Computed values

With SevenNet-0 (machine-learned potential), we obtain for La₂BiAlO₆ [#123] a cell volume (Z = 1) of 144.0 Å³.

With PET-OMat-S (machine-learned potential), we obtain for CaRhCoP₂ [#119] a conventional cell volume (Z = 2) of 150.7 Å³ and a volume per atom of 15.07 Å³.